First-principles data

DFT-HSE06 run on Ga2Ge2O7(010) surface [C2/m, monoclinic], outermost layer Ga, subsurface 2 O, from the bulk band edges finished: CBM depth below vacuum = 5.01 eV
r2SCAN+rVV10 run on Ba4In2O7 (barium indium oxide) [Cmcm, orthorhombic], (151) surface plane, outermost layer a half layer of Ba, subsurface InO2, from the bulk band edges finished: CBM depth below vacuum = 1.10 eV
DFT-HSE06 run on ordered Cd0.5Hg0.5S0.25Te0.75(11-20) surface [R3m, rhombohedral], 9.0 Å thin film finished: CBM depth below vacuum = 4.01 eV
DFT-HSE06 run on BaZnMo2O8 (barium zinc molybdenum oxide) [P-3m1, trigonal], (10-12) surface plane, outermost layer a half layer of O, subsurface a half layer of O and MoO2, from the bulk band edges finished: CBM depth below vacuum = 2.84 eV
DFT-HSE06 run on intermetallic DyNiBi(110) surface [F-43m, cubic], outermost layer DyNiBi, subsurface DyNiBi, from the bulk band edges (remark: 4f levels left out) finished: CBM depth below vacuum = 3.29 eV
DFT-HSE06 run on Mg5ZnO6 [C2/m], (131) surface, ending in Mg5ZnO6 over Mg5ZnO6, from the bulk band edges finished: CBM depth below vacuum = 0.41 eV
DFT-HSE06 run on N4SSr8(100) surface [F-43m, cubic], outermost layer 2 Sr, subsurface 2 N, from the bulk band edges finished: CBM depth below vacuum = 1.66 eV
DFT-r2SCAN run on ferroselite (FeSe2), (010) surface plane, outermost layer Se, subsurface Fe, from the bulk band edges finished: CBM depth below vacuum = 4.23 eV
rVV10 run on CdI2O2Pb2 [C2/m, monoclinic], 2D form, 1L nanosheet finished: CBM depth below vacuum = 3.31 eV
r2SCAN+rVV10 run on C9H10AgNO2(012) surface [P2_1, monoclinic], outermost layer H (out of CNH3), subsurface H, C (out of CH2), C, 2 H, H (out of CH4), C, OH, ONH, a half layer of C, Ag2C2 (out of Ag2C3H2), C2O, CH, CNH2 (out of CNH3) and 2 H, from the bulk band edges finished: CBM depth below vacuum = 1.48 eV
DFT-HSE06 run on ordered Cd0.5Zn0.5Te(110) surface [I-42d, tetragonal], outermost layer Te, subsurface CdZn, from the bulk band edges finished: CBM depth below vacuum = 3.80 eV
DFT-HSE06 run on ordered Mg0.25Zn0.75S(110) surface [I-42m, tetragonal], outermost layer MgZnS2, subsurface Zn2S2, from the bulk band edges finished: CBM depth below vacuum = 3.08 eV
r2SCAN+D3(BJ) run on ordered InSe0.75S0.25 [Pm, monoclinic], 2D form, 2L (remark: doubtful) finished: CBM depth below vacuum = 4.50 eV
DFT-r2SCAN run on YCu2O4 (yttrium copper oxide) [C2/c, monoclinic], (11-1) surface plane, outermost layer O, subsurface O and 3 Cu, from the bulk band edges finished: CBM depth below vacuum = 6.41 eV
DFT-HSE06 run on FGaS, Cd substitutional on Ga in a sheet, 1 of 12 replaced finished: CBM depth below vacuum = 8.51 eV
DFT-PBEsol run on AcHO2(100) surface [P2_1, monoclinic], 8.5 Å thin film finished: CBM depth below vacuum = 1.40 eV